Calculated properties

Task: estimate the r2SCAN shifted to the HSE06 gap result for K$_3$TbDy$_2$O$_6$ in C2/m (remark: 4f levels left out).
Answer: photon energy at which the direct absorption coefficient reaches 1 μm⁻¹ 5.71 eV, computed absorption onset relative to the band gap 0.21 eV, photon energy at which the direct absorption coefficient reaches 10 μm⁻¹ 5.84 eV, optical absorption coefficient for vertical transitions at a wavelength of 589 nm 0.00 per μm and η$_{max}$ of an ideal 0.5 μm thick solar cell (direct transitions only) 0.0 %

Q: What does r2SCAN+rVV10 shifted to the HSE06 gap give for CsDy(C$_2$O$_4$)(SO$_4$)·H$_2$O in P2$_1$/c (remark: 4f levels left out)?
A: The photon energy at which the direct absorption coefficient reaches 1 μm⁻¹ is 5.34 eV, the computed absorption onset relative to the band gap is 0.09 eV, the photon energy at which the direct absorption coefficient reaches 10 μm⁻¹ is 6.70 eV, the optical absorption coefficient for vertical transitions at a wavelength of 589 nm is 0.00 per μm and the η$_{max}$ of an ideal 0.5 μm thick solar cell (direct transitions only) is 0.0 %.

Q: What does r2SCAN+U shifted to the HSE06 gap give for Mg30NiVO32 in P4/mmm?
A: The photon energy at which the direct absorption coefficient reaches 1 μm⁻¹ is 5.56 eV, the computed absorption onset relative to the band gap is 2.66 eV, the photon energy at which the direct absorption coefficient reaches 10 μm⁻¹ is 6.55 eV, the optical absorption coefficient for vertical transitions at a wavelength of 589 nm is 0.00 per μm and the η$_{max}$ of an ideal 0.5 μm thick solar cell (direct transitions only) is 0.0 %.

Task: estimate the r2SCAN+rVV10 shifted to the HSE06 gap result for C$_2$H$_3$ON$_5$ in P2$_1$/m.
Answer: photon energy at which the direct absorption coefficient reaches 1 μm⁻¹ 5.25 eV, computed absorption onset relative to the band gap 0.03 eV, photon energy at which the direct absorption coefficient reaches 10 μm⁻¹ 5.32 eV, optical absorption coefficient for vertical transitions at a wavelength of 589 nm 0.00 per μm and η$_{max}$ of an ideal 0.5 μm thick solar cell (direct transitions only) 0.0 %